Computed values

CuInPoSe (I2₁2₁2₁, #24) by r2SCAN+rVV10 => Cu 3d orbital occupancy per atom 9.8, EF-referenced center of mass of the occupied Cu 3d partial DOS -2.19 eV, In 5s orbital occupancy per atom 1.2, EF-referenced center of mass of the occupied In 5s partial DOS -6.15 eV, In 5p orbital occupancy per atom 1.6, Po 6p orbital occupancy per atom 4.4
CsLiTe₂ (I-42d, #122) by r2SCAN+rVV10 => Cs 5p orbital occupancy per atom 6.0, EF-referenced center of mass of the occupied Cs 5p partial DOS -8.71 eV, Te 5s orbital occupancy per atom 1.8, EF-referenced center of mass of the occupied Te 5s partial DOS -10.60 eV, Te 5p orbital occupancy per atom 4.7, EF-referenced center of mass of the occupied Te 5p partial DOS -1.95 eV
YNbPt₆ (P4/mmm, #123) by DFT-r2SCAN => Y 4d orbital occupancy per atom 2.2, EF-referenced center of mass of the occupied Y 4d partial DOS -4.08 eV, Nb 4d orbital occupancy per atom 4.0, EF-referenced center of mass of the occupied Nb 4d partial DOS -4.35 eV, Pt 5d orbital occupancy per atom 8.9, EF-referenced center of mass of the occupied Pt 5d partial DOS -4.01 eV
Co₂FeAl (P4/mmm, #123) by DFT-r2SCAN => Co 3d orbital occupancy per atom 7.9, EF-referenced center of mass of the occupied Co 3d partial DOS -2.10 eV, Fe 3d orbital occupancy per atom 6.6, EF-referenced center of mass of the occupied Fe 3d partial DOS -3.21 eV, Al 3p orbital occupancy per atom 2.5, EF-referenced center of mass of the occupied Al 3p partial DOS -4.08 eV